Computed values

| Compound | Symmetry | Case | Theory | Result | observed |
|---|---|---|---|---|---|
| orthorhombic BaAl2Te4 | C222, #21 | element: Ba | PET-OMAD, harmonic (on a structure that the potential relaxed and DFT didn't) | frequency of the softest zone-centre optic mode with a machine-learning interatomic potential (negative when imaginary) 47 1/cm; maximum phonon frequency at Γ from a machine-learned interatomic potential (no NAC) 368 1/cm; lowest cell-doubling zone-boundary phonon frequency (MLIP, imaginary modes shown as negative) 25 1/cm; most negative phonon frequency (MLIP, 0 if no imaginary modes) 0 1/cm; maximum phonon frequency (machine-learning potential) 379 1/cm; mean phonon frequency ⟨ω⟩ (MLIP) 137 1/cm | - |
| monoclinic GaVMoO7 | Pm, #6 | - | PBE | ρ 1.65 g cm⁻³; E_compound − E_competing phases 69 meV/atom; cohesive energy 5.62 eV per atom | - |
| monoclinic KLaGeS4 | P21, #4 | - | r²SCAN | volume 27.1 Å³/atom | - |
| hexagonal LiSnF3 | P63mc, #186 | - | rev-vdW-DF2 | magnetization M 0.00 Bohr magnetons per atom | - |
| cubic palladium (Pd) | Fm-3m, #225 | - | PBEsol | electron-phonon coupling constant λ 0.343; mean free path of electrons at 300 K 7.582 nm | - |
| trigonal InGaSeTe | P3m1, #156 | 2D form, 3L | HSE06 | calculated bandgap energy 1.20 eV | - |
| tetragonal AuTl | P4/nmm, #129 | - | r²SCAN | magnetization M 0.00 Bohr magnetons per atom | - |
| orthorhombic Li2PtS2 | Immm, #71 | - | r2SCAN+rVV10 | ρ 5.04 g cm⁻³; cohesive energy 4.08 eV per atom | - |
| TaSCl3 | P-1 | compare: mixture | PBE against the same mixture | E(compound) − E(competing-phase mixture) in DFT-PBE 7 meV/atom | - |
| UOS | P4/nmm | - | r²SCAN | ρ 9.50 g cm⁻³; cohesive energy 6.55 eV per atom | density 9.6 g/cm³ (X-ray) |
| Ti3B4Sb | P-6m2 | element: Sb | PBEsol, harmonic | one-dimensional root mean square displacement of antimony atoms at 298 K (PBEsol) 0.064 Å | - |
| zinc-blende indium(III) arsenide | F-43m, #216 | - | PBE | estimated Vickers hardness (empirical correlation) 3.810 GPa; polycrystalline longitudinal sound velocity 3.929 km/s; transverse sound velocity vt of the polycrystalline aggregate 2.179 km/s; Debye temperature derived from elastic moduli 233.5 K | Knoop hardness 3.24 GPa (298 K), longitudinal speed of sound 4.28 km/s, transverse speed of sound 2.35 km/s, Debye temperature 249 K (bulk value) |
| ZrTaN2 | C2/m | (010) surface, 7.6 Å film | PBEsol | average nearest-neighbour interatomic distance 2.116 Å; height difference between the highest and lowest nuclei in the film 6.149 Å; minimum atomic pair distance r_min 1.988 Å | - |
| Ba5(O2)4(OH)2 | P1 | - | r²SCAN | ρ 5.28 g cm⁻³; cohesive energy 4.55 eV per atom | - |
| orthorhombic LaV2Ru2Cu | Cmcm, #63 | - | r2SCAN+rVV10 | ρ 8.44 g cm⁻³; E_compound − E_competing phases 40 meV/atom; cohesive energy 5.52 eV per atom; N(EF) 0.74 per eV per atom | - |
| Chevrel-phase NaMo6Se8 | - | - | r2SCAN, from the optical spectrum | intraband plasma energy ħω_p 1.37 eV | - |